Calculated properties

When LiFe(SeO3)2 in I-42d, #122 is calculated with HSE06, the theoretical Eg^dir is 3.90 eV.

We ran HSE06 on Na2CeMnCl8 in P2/m, #10 and found that its theoretical Eg^dir is 1.53 eV.

When Sc2OSe2 in Pnma, #62 is calculated with HSE06, the theoretical Eg^dir is 2.11 eV.

When TlNpVO6 in C2 is calculated with HSE06, the theoretical Eg^dir is 3.21 eV.

When CoTcF6 in R-3, #148 is calculated with HSE06, the theoretical Eg^dir is 4.76 eV.

When TlGeI3 in Pnma is calculated with HSE06, the theoretical Eg^dir is 2.56 eV, the theoretical band gap in the presence of spin-orbit coupling is 2.29 eV and the theoretical spin-orbit-corrected direct band-gap energy is 2.38 eV.

We ran r2SCAN+rVV10 on ZnBr2 in I41/acd and found that its theoretical Eg^dir is 3.74 eV.

We ran HSE06 on TlSrTaS4 in P21/m, #11 and found that its theoretical Eg^dir is 3.35 eV, its theoretical band gap in the presence of spin-orbit coupling is 3.33 eV and its theoretical spin-orbit-corrected direct band-gap energy is 3.33 eV.

We ran r2SCAN+rVV10 on Cu2In2Te3I2 in C2, #5 and found that its theoretical Eg^dir is 1.06 eV.

When LiCaAs in Pnma, #62 is calculated with HSE06, the theoretical Eg^dir is 1.80 eV.

We ran HSE06 on zircon-type ScAsO4 in I41/amd, #141 and found that its theoretical Eg^dir is 6.04 eV and its theoretical band gap in the presence of spin-orbit coupling is 6.04 eV.

When K2ReCl6 in P4/mnc is calculated with r2SCAN+rVV10, the theoretical Eg^dir is 1.90 eV and the theoretical band gap in the presence of spin-orbit coupling is 1.64 eV.

When BiMnF5 in C2/c, #15 is calculated with HSE06, the theoretical Eg^dir is 4.21 eV and the theoretical band gap in the presence of spin-orbit coupling is 3.65 eV.

When La3SbTe3 in R3c, #161 is calculated with HSE06, the theoretical Eg^dir is 0.99 eV.

When Rb2AgPuCl6 in I4/m, #87 is calculated with HSE06, the theoretical Eg^dir is 3.32 eV.

When monoclinic Ga2Se3 (geometry optimized with r2SCAN) is calculated with DD-RSH-CAM with spin-orbit coupling, the theoretical Eg^dir is 2.46 eV. As measured, Ga2Se3 (Cc) has a band gap of 1.98 eV (β, 300 K, electrical).

When BaAg2SiTe3Se in P1 is calculated with HSE06, the theoretical Eg^dir is 0.52 eV, the theoretical band gap in the presence of spin-orbit coupling is 0.55 eV and the theoretical spin-orbit-corrected direct band-gap energy is 0.55 eV.

We ran HSE06 on KTlB2Cl8 in R-3, #148 and found that its theoretical Eg^dir is 6.62 eV, its theoretical band gap in the presence of spin-orbit coupling is 5.94 eV and its theoretical spin-orbit-corrected direct band-gap energy is 6.07 eV.

We ran r2SCAN+U on ZnNiPtO4 in Imma, #74 and found that its theoretical Eg^dir is 1.05 eV.

We ran HSE06 on Sc2TiTe4 in C2/m and found that its theoretical Eg^dir is 1.06 eV and its theoretical band gap in the presence of spin-orbit coupling is 0.87 eV.

When C9H6O4 in P21/c, #14 is calculated with HSE06, the theoretical Eg^dir is 3.73 eV and the theoretical band gap in the presence of spin-orbit coupling is 3.73 eV.

We ran HSE06 on BaSr5O6 in C2/m and found that its theoretical Eg^dir is 4.44 eV and its theoretical band gap in the presence of spin-orbit coupling is 4.42 eV.

When Co2P2O7 in C2/c, #15 is calculated with HSE06, the theoretical Eg^dir is 4.63 eV.

We ran r2SCAN+rVV10 on C16H15N3OS in P-1, #2 and found that its theoretical Eg^dir is 3.71 eV.

We ran HSE06 on CdSeCl in P2/m, #10 and found that its theoretical Eg^dir is 2.45 eV and its theoretical band gap in the presence of spin-orbit coupling is 2.31 eV.

We ran r2SCANh on Er2Be2GeO7 in P-421m, #113 (remark: 4f levels left out) and found that its theoretical Eg^dir is 6.18 eV and its theoretical band gap in the presence of spin-orbit coupling is 6.15 eV.

We ran HSE06 on CuMnGaS4 in P4122, #91 and found that its theoretical Eg^dir is 0.96 eV.

When CsYZnO3 in Cmcm, #63 is calculated with r2SCAN, the theoretical Eg^dir is 3.69 eV.

When Li3Ce3PaSe8 in R-3m, #166 is calculated with HSE06, the theoretical Eg^dir is 1.61 eV.

We ran HSE06 on C3H7NO5 in P21/c, #14 and found that its theoretical Eg^dir is 6.59 eV and its theoretical band gap in the presence of spin-orbit coupling is 6.57 eV.

When Ce4TiO4Se4 in C2/m is calculated with HSE06, the theoretical Eg^dir is 0.81 eV.

We ran HSE06 on CaLaO2(O2) in Cm, #8 and found that its theoretical Eg^dir is 1.96 eV.